Computed values

According to DFT (LDA), P substituting for Se (site 1 of 4) in 4H-NbSe2 (P-6m2) (1 in 24) (remark: doubtful: it includes the strain energy of another functional's geometry) has a ΔE_sub of 1.3 eV. According to DFT-r2SCAN, a neutral N vacancy defect in strontium pernitride (No. 139) (N-rich) has a formation energy before relaxation of 1.93 eV and a change in total magnetic moment of 2.2 Bohr magnetons. At the DFT-HSE06 level, Na2TlNbS4 (No. 42) shows a calculated band gap of 2.7 eV. At the DFT-PBE level, olivine-type Cd2GeO4 (Pnma) shows a formation energy from the elements of -1.4 eV/atom. According to r2SCAN shifted to the HSE06 gap+SOC, At2Br (No. 5) has a refractive index along a* (λ = 589 nm) of 2.31, a refractive index along the b axis at 589 nm of 3.33 and a RI at 589 nm (along c) of 4.69. According to DFT-r2SCAN, Sr2BiScO6 (No. 148) has a formation energy relative to the convex hull of 8 meV atom⁻¹, an E_coh per atom of 5.36 eV/atom, a volumetric mass density of 6.30 g/cm^3 and an E_form (SOC) of -2.622 eV/atom. According to r2SCAN+U with the gap of HSE06, with independent particles, Fe2O2(TeO3) (No. 14) has a film k at 365 nm of 0.05 and a film refractive index at 365 nm of 2.71. According to r2SCAN+rVV10, melt-quenched amorphous Ga2O3-ZnO (molar ratio 33.3:66.7) (remark: a learned potential made the glass) has an average Born effective charge of Ga of 2.88 e, an average Born effective charge of O of -1.99 e and an average Born effective charge of Zn of 2.11 e. At the r2SCAN+rVV10 shifted to the HSE06 gap level, Cs2MnTiTe4 (Fddd) shows a calculated energy difference ΔE (absorption onset minus band gap) of 0.53 eV, a direct optical absorption onset E_onset at 10 μm⁻¹ of 2.24 eV, a direct-transition absorption coefficient α(589 nm) of 2.7 per μm and an ideal solar conversion efficiency of a 0.5 micron thick PV cell without phonon-assisted absorption of 16.7 %. At the r2SCAN+SOC level, Ti replacing Hf in Hf4GeSi (No. 124) (1 in 16) (remark: doubtful: it includes the strain energy of another functional's geometry) shows a ΔE_sub of 0.3 eV. According to DFT-r2SCAN, Ti4CuAu (No. 123) has an ω_p of 3.12 eV, a root mean square (RMS) electron velocity on the Fermi surface of 3.64 ×10⁵ m/s, a ρλ of 20.0 ×10⁻¹⁶ Ω m², a min. plasma freq. of 2.34 eV, a largest intraband plasma frequency of 3.44 eV and a resistivity–mean free path product along the best axis of 16.3 ×10⁻¹⁶ Ω m². According to DFT (LDA), MgNi (No. 123) has a V/N of 13 Å³ per atom. At the r2SCAN with HSE06 band edges level, N replacing O in BaGa2Ge2O8 (No. 14) (site 4e at 0.01 0.08 0.3, in the growth that favours it most) shows a formation energy (E_F = E_g/2) of 2.80 eV. At the DFT-r2SCAN level, SrFeOSe (No. 36) shows a mean Bader charge on strontium atoms of 1.55 e, a mean Bader charge on iron atoms of 1.13 e, a mean Bader charge on oxygen atoms of -1.36 e and a mean Bader charge on selenium atoms of -1.32 e. According to DFT-r2SCAN, Sc2Mn3 (Cmce) has a PDOS(E_F) of scandium 3d orbitals per eV per atom of Sc of 1.03 and a PDOS(E_F) of manganese 3d orbitals per eV per atom of Mn of 0.56. At the DFT-r2SCAN level, FePd4Ag2 (No. 166) shows a modulus of rigidity of 51.1 GPa, a tensile modulus of 138 GPa, a Poisson ratio (ν) of 0.35, a volumetric mass density of 10.9 g/cm^3, a bulk modulus (K) of 153 GPa and an elastic anisotropy (universal index) of 1.1.